Q: What does r2SCAN shifted to the HSE06 gap give for CaSn2S3 (I4/mmm, tetragonal)?
A: The computed absorption onset energy minus bandgap is 0.03 eV, the optical absorption edge at 10 μm⁻¹ (direct transitions only) is 1.36 eV, the 589 nm absorption coefficient due to k-conserving transitions is 40 per μm and the ideal solar conversion efficiency of a 0.5 micron thick PV cell without phonon-assisted absorption is 16.2 %.

Q: What does r2SCAN+rVV10 shifted to the HSE06 gap give for C8H6O4S2W (P-1, triclinic)?
A: The computed absorption onset energy minus bandgap is 0.00 eV, the optical absorption edge at 10 μm⁻¹ (direct transitions only) is 2.66 eV, the 589 nm absorption coefficient due to k-conserving transitions is 0.00 per μm and the ideal solar conversion efficiency of a 0.5 micron thick PV cell without phonon-assisted absorption is 11.9 %.

Task: estimate the r2SCAN+rVV10 shifted to the HSE06 gap result for BaLuCuSe3 (Cmcm, orthorhombic).
Answer: computed absorption onset energy minus bandgap 0.81 eV, optical absorption edge at 10 μm⁻¹ (direct transitions only) 3.75 eV, 589 nm absorption coefficient due to k-conserving transitions 0.0052 per μm and ideal solar conversion efficiency of a 0.5 micron thick PV cell without phonon-assisted absorption 8.4 %

Q: What does r2SCAN+rVV10 shifted to the HSE06 gap give for BaSrMgAsP (Cmc21)?
A: The computed absorption onset energy minus bandgap is 0.39 eV, the optical absorption edge at 10 μm⁻¹ (direct transitions only) is 2.54 eV, the 589 nm absorption coefficient due to k-conserving transitions is 1.6 per μm and the ideal solar conversion efficiency of a 0.5 micron thick PV cell without phonon-assisted absorption is 18.6 %.

Q: What does r2SCAN shifted to the HSE06 gap give for Li2NpN2 (P-3m1)?
A: The computed absorption onset energy minus bandgap is 0.30 eV, the optical absorption edge at 10 μm⁻¹ (direct transitions only) is 2.66 eV, the 589 nm absorption coefficient due to k-conserving transitions is 0.00 per μm and the ideal solar conversion efficiency of a 0.5 micron thick PV cell without phonon-assisted absorption is 11.0 %.

Task: estimate the r2SCAN shifted to the HSE06 gap result for SrWON2 (P1, triclinic).
Answer: computed absorption onset energy minus bandgap 0.21 eV, optical absorption edge at 10 μm⁻¹ (direct transitions only) 2.57 eV, 589 nm absorption coefficient due to k-conserving transitions 5.1 per μm and ideal solar conversion efficiency of a 0.5 micron thick PV cell without phonon-assisted absorption 27.7 %

Task: estimate the r2SCAN shifted to the HSE06 gap result for Mg2Ga3CrS8 (R-3m).
Answer: computed absorption onset energy minus bandgap 0.62 eV, optical absorption edge at 10 μm⁻¹ (direct transitions only) 3.32 eV, 589 nm absorption coefficient due to k-conserving transitions 0.00 per μm and ideal solar conversion efficiency of a 0.5 micron thick PV cell without phonon-assisted absorption 5.8 %

Q: What does r2SCAN+rVV10 shifted to the HSE06 gap give for Tl2OsBr4Cl2 (C2/m, monoclinic)?
A: The computed absorption onset energy minus bandgap is 0.07 eV, the optical absorption edge at 10 μm⁻¹ (direct transitions only) is 2.34 eV, the 589 nm absorption coefficient due to k-conserving transitions is 0.84 per μm and the ideal solar conversion efficiency of a 0.5 micron thick PV cell without phonon-assisted absorption is 22.2 %.

Task: estimate the r2SCAN shifted to the HSE06 gap result for stannite Cu2BeSnS4.
Answer: computed absorption onset energy minus bandgap 0.01 eV, optical absorption edge at 10 μm⁻¹ (direct transitions only) 2.12 eV, 589 nm absorption coefficient due to k-conserving transitions 9.6 per μm and ideal solar conversion efficiency of a 0.5 micron thick PV cell without phonon-assisted absorption 32.4 %

Q: What does r2SCAN+rVV10 shifted to the HSE06 gap give for Rb2NaPaSe4 (P2/m, monoclinic)?
A: The computed absorption onset energy minus bandgap is 0.21 eV, the optical absorption edge at 10 μm⁻¹ (direct transitions only) is 2.76 eV, the 589 nm absorption coefficient due to k-conserving transitions is 0.00 per μm and the ideal solar conversion efficiency of a 0.5 micron thick PV cell without phonon-assisted absorption is 11.8 %.

Q: What does r2SCAN+U shifted to the HSE06 gap give for TiV3O9 (Cc, monoclinic)?
A: The computed absorption onset energy minus bandgap is 0.31 eV, the optical absorption edge at 10 μm⁻¹ (direct transitions only) is 2.06 eV, the 589 nm absorption coefficient due to k-conserving transitions is 14 per μm and the ideal solar conversion efficiency of a 0.5 micron thick PV cell without phonon-assisted absorption is 23.2 %.